First-principles data

| compound | symmetry | theory | result |
|---|---|---|---|
| Cd₂PdPuO₆ | C2/m | r2SCAN | m_e*[010] 3.0 m0; effective mass of electrons along the crystallographic c axis 3.9 m0; effective mass of electrons normal to the (100) plane 22 m0 |
| LiCrSnF6 | P312 | r2SCAN+U | effective mass of electrons in the (001) plane 2.2 m0; effective mass of electrons along the crystallographic c axis 1.5 m0 |
| Rb₄BeBr₆ | Cm | r2SCAN+rVV10 | m_e* at 11° from a 0.37 m0; m_e*[010] 0.40 m0; effective electron mass at 11° to the ab-plane normal 0.41 m0 |
| Mn3Sn(PO4)6 | P1 | r2SCAN+U | electron effective mass at 14° from [1−10] 14 m0 |
| CuMn₂O₆ | P-31m | r2SCAN+U+rVV10 | effective mass of electrons in the (001) plane 3.1 m0; effective mass of electrons along the crystallographic c axis 2.4 m0 |
| Na₂BeGeAs₂ | P3m1 | r2SCAN | effective mass of electrons in the (001) plane 0.38 m0; effective mass of electrons along the crystallographic c axis 0.45 m0 |
| CaGdCuTe₃ | Cmcm | r2SCAN+rVV10 | electron effective mass along a 0.26 m0; m_e*[010] 1.2 m0; effective mass of electrons along the crystallographic c axis 3.5 m0 |
| Cs₃CeEr₂S₆ | C2/m | r2SCAN+rVV10 | m_e*[010] 0.50 m0; m_e* at 6° from a 0.51 m0; effective electron mass at 6° to the ab-plane normal 0.59 m0 |
| Cu(VO)₂(PO₄)₂ | P2₁/c | r2SCAN+U | m_e*[010] 6.1 m0; electron effective mass at 15° from [101] 22 m0 |
| BP3N6 | P21/c | r2SCAN | m_e*[010] 1.6 m0; m_n* at 4° to the bc-plane normal 3.3 m0; conduction-band effective mass at 4° from the c axis 8.9 m0 |
| GaGeAsS | P3m1 | r2SCAN+rVV10 | effective mass of electrons in the (001) plane 0.28 m0; effective mass of electrons along the crystallographic c axis 0.34 m0 |
| C₁₀H₁₀Cl₂ | P2₁ | r2SCAN+rVV10 | m_e*[010] 0.56 m0; electron effective mass at 6° from [101] 26 m0 |